ZrCo2B2 in P21/m by DFT (r2SCAN) -> average volume per atom 10.3 Å3/atom
monoclinic Mo3Bi10O24 in C2, #5 by DFT (r2SCAN) (remark: signs depend on the cell's orientation) -> linear EO (Pockels) coefficient r22 1.90 pm/V, linear EO (Pockels) coefficient r43 -1.19 pm/V, linear EO (Pockels) coefficient r12 1.00 pm/V, linear EO (Pockels) coefficient r63 -0.89 pm/V, linear EO (Pockels) coefficient r61 0.65 pm/V, linear EO (Pockels) coefficient r52 -0.47 pm/V
TaNbFe2 in Fm-3m by DFT (r2SCAN) -> shear elastic modulus 72.2 GPa, modulus of elasticity in tension 193 GPa, negative ratio of transverse to axial strain 0.33, volumetric mass density 11.1 g/cm^3, bulk modulus under hydrostatic loading 193 GPa, universal anisotropy index A^U 0.05
HfCl4 in P2/c, +1% biaxial strain in the (001) plane by PET-MAD-S 1.6+D3(BJ) (machine-learned potential) -> energy difference ΔE with respect to the unstrained lattice 0.328 meV/atom, mean biaxial stress (tension positive) 0.184 GPa